Computed values

With DFT-HSE06, we obtain for PtSnV2S8 in No. 156 a magnetization M of 0.17 μB/atom.
With DFT-r2SCAN, we obtain for La2MgAl2 in Cmmm a magnetization M of 0.06 μB/atom.
Calculations on FeAgRbF6 in No. 119 with r2SCAN+U (remark: the magnetic order is undecided) yield a magnetization M of 0.00 μB/atom.
With DFT-r2SCAN, we obtain for IrTiBaO6 in No. 149 (remark: the magnetic order is undecided) a magnetization M of 0.00 μB/atom.
With r2SCAN+U, we obtain for CoNi2AgF8 in No. 65 a magnetization M of 0.00 μB/atom.
With DFT-PBEsol, we obtain for BiNiPd6 in No. 123 (-1% axial strain in the [001] direction) a magnetization M of 0.15 μB/atom.
Calculations on WMo4Cr in P4/mmm with DFT-r2SCAN yield a magnetization M of 0.05 μB/atom.
Calculations on Ni9Pd3CoMn2 in No. 8 with DFT-PBEsol yield a magnetization M of 0.93 μB/atom.
Calculations on Cd2Co2AuRhTa2 in No. 115 (1/1 superlattice) with MS-B86bl (remark: doubtful) yield a magnetization M of 0.08 μB/atom.
Calculations on Bi2Te3 in P-3m1 with r2SCAN+rVV10 yield a magnetization M of 0.00 μB/atom.
Calculations on AlCoIrTi in No. 216 (constrained to the HfIrCoAl lattice) with r2SCAN-L yield a magnetization M of 0.25 μB/atom.
Calculations on AlBe2PN4 in No. 82 with DFT-r2SCAN yield a magnetization M of 0.00 μB/atom.
Calculations on ReRb2Br5Cl in No. 107 with r2SCAN+rVV10 yield a magnetization M of 0.00 μB/atom.
Calculations on Cs2NiF5 in P4/mmm with DFT-HSE06 yield a magnetization M of 0.00 μB/atom.
Calculations on CrSn2Te2F2 in No. 115 with DFT-PBEsol (remark: not the ground state) yield a magnetization M of 0.00 μB/atom.
With r2SCAN+rVV10, we obtain for C13H14MnNO3 in No. 5 a magnetization M of 0.00 μB/atom.